hexagonal diamond Si in P63/mmc
functional: GFN1-xTB (tight binding)
conventional cell volume: 88.11 Å³
number of atoms in the cell: 4
volume per atom: 22.03 Å³